Calculated properties

PdGeTeO6 [P-31c] was studied in HSE06, where its theoretical band gap equals 3.38 eV.
Ba2BiScTi2O9 [Cmmm] was studied in r2SCAN with spin–orbit coupling, where its valence spin splitting equals 0.00 meV, its valence spin splitting coefficient α equals 0.00 eV Å, its conduction spin splitting equals 0.00 meV and its conduction spin splitting coefficient α equals 0.00 eV Å.
Within r2SCAN+rVV10 with HSE06 band edges, Cl on the S site (Cl_{S}) in 3R-tungsten disulfide [R3m] (Wyck. 3a, frac. coords. 0 0 0.42) is found to have a zero phonon line (hole capture at charge 0) of 1.12 eV, a relaxation energy (hole capture at charge 0) of 0.16 eV, a mean phonon energy (hole capture at charge 0) of 27 meV, a lower bound on the Huang Rhys factor (hole capture at charge 0) of 5.8, a classical barrier to nonradiative capture (hole capture at charge 0) of 1.48 eV and an emission peak if radiative (hole capture at charge 0) of 0.96 eV.
CaYAuGa [P4mm] was studied in r2SCAN, where its elastic constant (C11) equals 92.9 GPa, its elastic constant (C12) equals 45.8 GPa, its elastic constant (C13) equals 42.9 GPa, its elastic constant (C33) equals 87.3 GPa, its elastic constant (C44) equals 38.0 GPa and its elastic constant (C66) equals 42.0 GPa.
V2Rh2Pd [P4/mbm] was studied in r2SCAN, where its resistivity times mean free path along worst axis equals 32.5 ×10⁻¹⁶ Ω m².
Sc3Ir2Sn3 [P-62m] was studied in r2SCAN, where its states at Fermi level with spin-orbit coupling equals 0.32 per eV per atom.
IrTe2 (iridium ditelluride) [C2/m] was studied in r2SCAN, where its states at Fermi level with spin-orbit coupling equals 0.18 per eV per atom.
Sc2Zn3Al3 [Amm2] was studied in r2SCAN, where its colour CIELAB (L*) equals 81, its colour CIELAB (a*) equals -1, its colour CIELAB (b*) equals 6 and its colour CIELAB (C*) equals 6.
Ca3RuInP4 [P21212] was studied in r2SCAN, where its net magnetic moment equals 0.00 μB/atom.
Within HSE06, Fe5O2F8 [P21/c] is found to have a theoretical band gap of 1.67 eV.
Electrons in K2Ba3Cu2Sb2S10 [C2/m] was studied in HSE06 with spin–orbit coupling, where its Seebeck coefficient at 600 K (doping 1e+18 per cm³) equals -626 μV/K, its Seebeck coefficient at 600 K (doping 1e+19 per cm³) equals -428 μV/K, its Seebeck coefficient at 600 K (doping 1e+20 per cm³) equals -237 μV/K and its Seebeck coefficient at 600 K (doping 1e+21 per cm³) equals -80 μV/K.
CrVO2Br2 [Pmm2] was studied in r2SCAN+U+rVV10, where its Curie Weiss temperature equals 104 K.
C18H10Ca2CuO14 [P-1] was studied in r2SCAN+rVV10, where its theoretical band gap equals 1.83 eV.
Within r2SCAN, Zr2Fe2Ni5 [C2/m] is found to have a net magnetic moment of 0.67 μB/atom.
TiTaWMo [Pmmm] was studied in HSE06 (remark: without LO-TO splitting), where its highest zone-center phonon frequency equals 269 cm-1.
The (010) surface of Cr4Fe [C2/m] (8.0 Å film) was studied in PBEsol, where its density of states within about 0.2 eV of the Fermi level equals 1.209 states/eV per atom, its spin polarisation near the Fermi level equals 10.01 % and its largest spin moment on one atom equals 2.013 μB.
YSc5P6 [C2/m] was studied in PBEsol, where its volume equals 18.7 Å³/atom.
HfTiNS [R3m] was studied in PBEsol (remark: without LO-TO splitting), where its highest zone-center phonon frequency equals 516 cm-1.
Within r2SCAN, LaMgPd2P2 [P-3m1] is found to have a superconducting gap of 0.32 meV, a gap spread of 77 %, a London penetration depth of 67 nm, a coherence length of 200 nm, a Sommerfeld coefficient with phonon enhancement of 9.2 mJ/(K² mol of formula units) and a states of both spins at Fermi level of 0.39 per eV per atom.
BaNi3Ga2 [C2/m] was studied in r2SCAN, where its reflectance (450 nm) equals 48 %, its reflectance (550 nm) equals 53 %, its reflectance (633 nm) equals 56 % and its reflectance (650 nm) equals 57 %.
MgCdSe2 [P-4m2] was studied in vdW-DF-C09 (remark: without LO-TO splitting), where its highest zone-center phonon frequency equals 316 cm-1.
Within r2SCAN, HfCrAl6 [P4/mmm] is found to have a site moments (Hf) of 0.05 μB and a site moments (Cr) of 3.07 μB.
La4AuIn3 [P4/mmm] was studied in r2SCAN, where its interband ε2 (3 eV) equals 8.7 and its interband ε2 (5 eV) equals 7.1.
Fe2(HPO3)3 (iron(III) phosphite) [P63/m] (600 K) was studied in r2SCAN+U, where its median speed (heat carriers along the best direction) equals 2.9 km/s.
Within r2SCAN+U shifted to the HSE06 gap, TiWO4 [P2/m] is found to have a refractive index at long wavelengths of 2.80, an electronic permittivity of 7.86, a refractive index at 589 nm of 2.58, a birefringence at long wavelengths of 0.181, a birefringence at 589 nm of 0.255 and an onset of direct absorption at 1 per μm of 1.15 eV.
Within r2SCAN, PdAg6Au12 [R-3] is found to have a plasma frequency of 6.97 eV, a rms Fermi velocity of 10.9 ×10⁵ m/s, a resistivity times mean free path of 11.5 ×10⁻¹⁶ Ω m², a lowest plasma frequency of 6.94 eV, a highest plasma frequency of 7.04 eV and a resistivity times mean free path along best axis of 11.2 ×10⁻¹⁶ Ω m².
Cu3Au2Zn6 [Imm2] was studied in r2SCAN, where its states at the Fermi level equals 0.23 per eV per atom.
BiCdSe2Br [Pnma] was studied in r2SCAN+rVV10, where its mean phonon frequency (Bi) equals 75 cm-1, its mean phonon frequency (Cd) equals 90 cm-1, its mean phonon frequency (Se) equals 138 cm-1 and its mean phonon frequency (Br) equals 93 cm-1.
ZrNbFe2 [Fm-3m] was studied in r2SCAN, where its reflectance (450 nm) equals 57 %, its reflectance (550 nm) equals 57 %, its reflectance (633 nm) equals 59 % and its reflectance (650 nm) equals 59 %.
Within r2SCAN+rVV10, C13H8N2O5 [Fdd2] is found to have an energy above hull of 473 meV/atom, a cohesive energy of 5.19 eV/atom and a density of 1.58 g/cm³.
Within r2SCAN, LiAgRhF6 [P-31c] is found to have a mean Bader basin volume (Li) of 2.9 Å³, a mean Bader basin volume (Ag) of 17.0 Å³, a mean Bader basin volume (Rh) of 11.1 Å³ and a mean Bader basin volume (F) of 13.7 Å³.
Within HSE06, Ti3VCrN5 [R3m] (remark: doubtful) is found to have a formation energy of -1.51 eV/atom.